| formula | space group | method | result |
|---|---|---|---|
| half-Heusler titanium cobalt antimonide | - | HSE | unit cell volume (12 atoms) 196.7 Å³; volume per atom 16.39 Å³ |
| GaAlPSb | P3m1 | r²SCAN | unit cell volume 97.84 Å³; number of atoms in the cell 4; volume per atom 24.46 Å³ |
| Y2PtSi | Amm2 | WC | unit cell volume 173.5 Å³; number of formula units Z 2; volume per atom 21.69 Å³ |
| Ti$_{4}$AuZnC$_{2}$ | P-6m2 | GGA-PBEsol | unit cell volume (Z = 1) 107.5 Å³; volume per atom 13.43 Å³ |
| TiVMoIr | F-43m | PET-OMat-S (machine-learned potential) | unit cell volume (16 atoms) 234.0 Å³ |
| tellurium | R-3m | GGA-PBE | unit cell volume (hexagonal axes) 98.31 Å³; number of atoms in the cell 3 |
| CaAs2P | C2/m | r²SCAN | unit cell volume (16 atoms) 358.2 Å³ |
| sulfur trioxide | P6$_{3}$22 | WC | unit cell volume 60.37 Å³; number of atoms in the cell 8 |
| Rb$_{4}$MnSe$_{3}$ | Cc | GGA-PBE | unit cell volume (32 atoms) 1415 Å³ |
| VMoN$_{2}$ | Imm2 | GGA-PBEsol | unit cell volume (8 atoms) 73.16 Å³ |
| Sc$_{3}$Pd$_{2}$Ga$_{4}$ | P-6 | PET-OMAD-S (machine-learned potential) | unit cell volume (9 atoms) 153.1 Å³ |
| Mg$_{2}$Sb$_{2}$O$_{7}$ | C2/m | HSE | unit cell volume 302.5 Å³; number of formula units Z 2; volume per atom 13.75 Å³ |